Simulation summary

CsRbNpS3 (C2/c) was studied in r2SCAN+rVV10, where its absolute difference between majority- and minority-spin VBM energies equals 0.72 eV and its onset of opposite-spin states above the bottom of the conduction band equals 1.14 eV.
Zr3TiN4 (Pm-3m) was studied in DFT-r2SCAN, where its Bader partial charge averaged over Zr sites equals 2.04 e, its Bader partial charge averaged over Ti sites equals 1.70 e and its Bader partial charge averaged over N sites equals -1.95 e.
Within DFT-r2SCAN, CaGeS2 (Pmc2_1, no. 26) (at a temperature of 600 K) is found to have a lattice contribution to the thermal conductivity parallel to a of 1.8 W m⁻¹ K⁻¹, a phonon thermal conductivity along b of 1.4 W m⁻¹ K⁻¹ and a lattice thermal conductivity along [001] of 0.88 W m⁻¹ K⁻¹.
Within PET-MAD-S 1.6 (machine-learned potential), WIr2Si2 (P-3m1, no. 164) (remark: doubtful: it relaxed to a cell whose proportions differ from the given one's by over 8%; without LO-TO splitting) is found to have a highest optical phonon frequency at Γ of 396 cm^-1.